Calculated properties

At the r²SCAN level, the (0001) surface of CsTiO(OH)3 (R-3m) shows a surface ionization energy of 5.98 eV.
According to BEEF-vdW, In2CuPd (P-6m2, hexagonal) has a density of states within about 0.2 eV of the Fermi level of 0.442 states/eV per atom.
At the r²SCAN level, Bi2Ni4Ti3Sb2 (I-42m, tetragonal) (at T = 300 K) shows a frequency below which heat is carried in 100 nm grains (50%) of 59 cm-1 and a frequency below which heat is carried in 100 nm grains (90%) of 137 cm-1.
At the r²SCAN level, the (010) surface plane of CrB-type NbB shows a surface energy of 3.46 J/m².
At the r2SCAN+rVV10 level, bcc Ra(100)/rhombohedral BaTiF6(10-10) shows a shortest distance across of 2.67 Å and an interface dipole of -1.95 eV.
According to r2SCAN+rVV10, cubic BeS(110)/tetragonal ZnCN2(110) has a work of separation of 0.70 J/m², a shortest distance across of 1.70 Å and an interface dipole of 0.39 eV.
At the HSE06+SOC level, Au3P11 (Cm, monoclinic) shows a undoped conductivity over relaxation time (600 K) of 0.00020 ×10¹⁸ per Ω m s and a undoped conductivity over relaxation time (900 K) of 0.011 ×10¹⁸ per Ω m s.
At the HSE06+D3 level, C4H12CuN2O4 (P21/c) shows a largest spin moment on one atom of 0.691 μB.
At the r2SCAN+rVV10 level, Zn2Cd3TeSe4 (Imm2, orthorhombic) shows a mean electron effective mass of 0.11 electron masses.
At the r²SCAN level, CuRhO2 (P63/mmc) (at 600 K) shows a lattice thermal conductivity (a) of 33 W/(m K), a lattice thermal conductivity (b) of 33 W/(m K) and a lattice thermal conductivity (c) of 35 W/(m K).
According to PBEsol+DMFT, VW2TaP4 (P-6m2, hexagonal) has a largest lasting moment of a d shell in the paramagnet of 0.208 μB, a largest instantaneous moment of a d shell of 1.846 μB and a mass enhancement of the quasiparticles of 1.093.
According to GGA-PBEsol, InKCl3 (R3, rhombohedral) (+0.5% equibiaxial strain in (0001)) has a lowest optical phonon at the zone centre (negative if imaginary) of 53.76 cm⁻¹, a mean electronic relative permittivity of 3.530 and a long-wavelength refractive index (mean over directions) of 1.879.
At the GGA-PBEsol level, GaTi3B (Pm-3m, cubic) shows a volume of 14.9 Å³ per atom.
According to r²SCAN, Mg13Li3 (Amm2, orthorhombic) has a width of hyperbolic range of 0.00 eV and a mean interband ε2 from 800 to 2500 nm of 55.
According to r2SCAN+rVV10, P63/mmc Tm(10-10) on P3221 SiO2(10-10) has a shortest distance across of 2.17 Å.
According to r²SCAN, Au2O2(SO4) (Pc) has an electron density of states mass of 6.6 m_e, an effective density of conduction states at 300 K of 4.3e+20 per cm³, a distance to the next conduction band of 0.00 eV, a hole mass of 7.4 m_e, a hole density of states mass of 7.1 m_e and an effective density of valence states at 300 K of 4.8e+20 per cm³.